DFT results

At the r2SCAN with HSE06 band edges level, a carbon atom occupying an oxygen lattice site in ditellurium pentoxide (Te$_{2}$O$_{5}$) (P2$_{1}$) (2a site at x = 0.03, y = 0.65, z = 0.1, in equilibrium with the competing phases the host would decompose into) (remark: further charges may be stable) shows a formation energy with Fermi level at valence band top (charge +2) of 2.81 eV, a formation energy with Fermi level at valence band top (charge +1) of 4.45 eV, a formation energy with Fermi level at valence band top (charge 0) of 5.99 eV and a formation energy with Fermi level at valence band top (charge -2) of 11.79 eV.
According to r2SCAN with HSE06 band edges, antisite oxygen on the selenium sublattice in YScO$_{2}$Se (P2$_{1}$/m) (under the most favorable growth conditions for the defect) has a formation energy with Fermi level at valence band top (charge +1) of 1.95 eV, a formation energy with Fermi level at valence band top (charge 0) of 2.15 eV and a formation energy with Fermi level at valence band top (charge -1) of 4.98 eV.
According to r2SCAN+rVV10 with HSE06 band edges, interstitial aluminum in indium aluminum antimonide (InAlSb$_{2}$) (I$\bar{4}$2d) (under the most favorable growth conditions for the defect) has a formation energy with Fermi level at valence band top (charge +3) of 1.90 eV, a formation energy with Fermi level at valence band top (charge +2) of 1.65 eV and a formation energy with Fermi level at valence band top (charge 0) of 2.80 eV.
At the r2SCAN with HSE06 band edges level, an aluminum atom occupying a titanium lattice site in Ti$_{3}$O$_{3}$N$_{2}$ (Cmcm) (Wyckoff 4c, x = 0, y = 0.2, z = 0.25, at equilibrium with the competing phases the host would decompose into) (remark: further charges may be stable) shows a formation energy with Fermi level at valence band top (charge 0) of 2.59 eV and a formation energy with Fermi level at valence band top (charge -1) of 2.68 eV.
According to r2SCAN with HSE06 band edges, a lithium atom occupying a zinc lattice site in cadmium zinc sulfide (CdZn$_{2}$S$_{3}$) (Cc) (4a site (0.0, 0.25, 0.5), most favorable growth conditions for the defect) (remark: further charges may be stable) has a formation energy with Fermi level at valence band top (charge +1) of 1.20 eV and a formation energy with Fermi level at valence band top (charge -1) of 1.50 eV.
At the r2SCAN+rVV10 with HSE06 band edges level, interstitial rubidium in Na3As-type rubidium antimonide (under the most favorable growth conditions for the defect) shows a formation energy with Fermi level at valence band top (charge +1) of -0.73 eV and a formation energy with Fermi level at valence band top (charge 0) of -0.10 eV.
At the r2SCAN+rVV10 with HSE06 band edges level, Sb vacancy in CuScSb2S5 (Cmc21) (site 4a at 0 0.35 0.78, in the growth that favours it most) (remark: further charges may be stable) shows a formation energy with Fermi level at valence band top (charge +1) of 2.03 eV, a formation energy with Fermi level at valence band top (charge -1) of 2.65 eV and a formation energy with Fermi level at valence band top (charge -3) of 4.00 eV.
At the r2SCAN+rVV10 with HSE06 band edges level, interstitial indium in strontium indium phosphide (Sr$_{3}$In$_{2}$P$_{4}$) (Pnnm) (under the most favorable growth conditions for the defect) shows a formation energy with Fermi level at valence band top (charge +3) of 0.32 eV, a formation energy with Fermi level at valence band top (charge +1) of 1.49 eV, a formation energy with Fermi level at valence band top (charge 0) of 2.81 eV and a formation energy with Fermi level at valence band top (charge -1) of 4.89 eV.
According to r2SCAN+rVV10 with HSE06 band edges, Sb on Sn's site in HfSnS3 (Pnma) (in the growth that favours it most) (remark: further charges may be stable) has a formation energy with Fermi level at valence band top (charge +1) of -0.67 eV and a formation energy with Fermi level at valence band top (charge -1) of 2.45 eV.
According to r2SCAN with HSE06 band edges, interstitial Ga in Y3Ga5O12 (Ia-3d) (in the growth that favours it most) has a formation energy with Fermi level at valence band top (charge +3) of -6.05 eV, a formation energy with Fermi level at valence band top (charge +1) of 1.76 eV and a formation energy with Fermi level at valence band top (charge 0) of 7.08 eV.
At the r2SCAN with HSE06 band edges level, the oxygen vacancy in KNaLaNbO$_{5}$ (P4/nmm) (8j site at (0.02, 0.02, 0.68), most favorable growth conditions for the defect) (remark: further charges may be stable) shows a formation energy with Fermi level at valence band top (charge +2) of -6.18 eV, a formation energy with Fermi level at valence band top (charge +1) of -2.73 eV and a formation energy with Fermi level at valence band top (charge 0) of 1.18 eV.
At the r2SCAN with HSE06 band edges level, an interstitial hydrogen atom in La$_{3}$AgSiS$_{7}$ (P6$_{3}$) (under the most favorable growth conditions for the defect) shows a formation energy with Fermi level at valence band top (charge +1) of 0.21 eV, a formation energy with Fermi level at valence band top (charge 0) of 2.50 eV and a formation energy with Fermi level at valence band top (charge -1) of 3.40 eV.
According to r2SCAN with HSE06 band edges, an interstitial hydrogen atom in scandium(III) sulfide (Sc$_{2}$S$_{3}$) (P$\bar{1}$) (under the most favorable growth conditions for the defect) has a formation energy with Fermi level at valence band top (charge +1) of -0.05 eV and a formation energy with Fermi level at valence band top (charge -1) of 3.61 eV.
According to r2SCAN with HSE06 band edges, Co on Ba's site in Ba2Ge (Pnma) (site 4c at 0.02 0.25 0.17, in the growth that favours it most) (remark: further charges may be stable) has a formation energy with Fermi level at valence band top (charge -1) of 2.28 eV and a formation energy with Fermi level at valence band top (charge -2) of 3.03 eV.
According to r2SCAN+rVV10 with HSE06 band edges, the selenium vacancy in silicon diselenide (SiSe$_{2}$) (P2$_{1}$/c) (4e position (0.49, 0.19, 0.73), grown under conditions most conducive to this defect) has a formation energy with Fermi level at valence band top (charge +2) of 0.83 eV, a formation energy with Fermi level at valence band top (charge +1) of 2.04 eV, a formation energy with Fermi level at valence band top (charge 0) of 1.28 eV, a formation energy with Fermi level at valence band top (charge -1) of 3.92 eV and a formation energy with Fermi level at valence band top (charge -2) of 6.93 eV.
At the r2SCAN with HSE06 band edges level, a carbon atom occupying an oxygen lattice site in lithium tungsten oxide (Li$_{4}$WO$_{5}$) (P$\bar{1}$) (Wyckoff position 2i (0.37, 0.18, 0.96), at the chemical potential limit that most favours the defect) (remark: further charges may be stable) shows a formation energy with Fermi level at valence band top (charge +4) of -6.70 eV, a formation energy with Fermi level at valence band top (charge +3) of -3.51 eV, a formation energy with Fermi level at valence band top (charge +2) of -1.47 eV, a formation energy with Fermi level at valence band top (charge +1) of 1.91 eV, a formation energy with Fermi level at valence band top (charge 0) of 5.26 eV and a formation energy with Fermi level at valence band top (charge -1) of 7.45 eV.